formula; space group; functional; result
Pb₂Hg₂S₃Te; R3m, no. 160; DFT-r2SCAN; "conventional cell volume (hexagonal axes) 780.5 Å³; number of atoms in the cell 24; volume per atom 32.52 Å³"
Ba₄Sn₃O₁₀; I4/mmm, no. 139; DFT-r2SCAN; "unit cell volume 511.9 Å³; number of formula units Z 2"
Ti₅CN₄; C2/m, no. 12; GFN1-xTB (tight binding); "volume of the conventional unit cell 186.5 Å³; number of atoms in the cell 20"
MnCoPt4Al2; R-3m; PET-OMat-S (machine-learned potential); "cell volume (hexagonal axes, Z = 3) 346.9 Å³; volume per atom 14.45 Å³"
lithium aluminum telluride; P4̄m2, no. 115; r²SCAN+rVV10; conventional cell volume (Z = 1) 117.4 Å³
MoCrRh6; P-6m2; r²SCAN+rVV10; "conventional cell volume 109.2 Å³; number of atoms in the cell 8; volume per atom 13.65 Å³"
Ni2TiIn; Fm-3m; rev-vdW-DF2; "unit cell volume 225.3 Å³; number of atoms in the cell 16"
SrYPt2; Amm2; DFT-PBEsol; "unit cell volume 186.6 Å³; number of atoms in the cell 8"
Hg₄Ag₃; I4/mmm, no. 139; DFT-HSE06; cell volume (14 atoms) 288.1 Å³
lanthanum monogermanide; Pnma, no. 62; DFT-r2SCAN; "cell volume (Z = 4) 216.0 Å³; volume per atom 27.00 Å³"
Ca₂Bi; I4/mmm, no. 139; DFT-PBE; conventional cell volume (12 atoms) 403.5 Å³
GaB₃N₃P; Pmm2, no. 25; PET-OMat-S+D3(BJ) (machine-learned potential); "cell volume (8 atoms) 90.50 Å³; volume per atom 11.31 Å³"
Y₃IrAl₃SnGe; P6̄, no. 174; DFT-r2SCAN; "volume of the unit cell 186.7 Å³; number of atoms in the cell 9"
ZrTiSe₄; P4̄m2, no. 115; DFT-PBE; "cell volume 137.8 Å³; number of atoms in the cell 6; volume per atom 22.97 Å³"
BaScO₂F; P4/mmm, no. 123; DFT-r2SCAN; "unit cell volume (5 atoms) 72.15 Å³; volume per atom 14.43 Å³"
Sc3BSe6; P-6m2; r²SCAN+rVV10; volume of the conventional unit cell (10 atoms) 251.7 Å³